Calculated properties

[DFT-HSE06] monoclinic O₁₂Se₃W in C2, #5: shortest O–neighbor distance in the first coordination shell = 1.725 Å, longest O bond length in the first coordination shell = 1.912 Å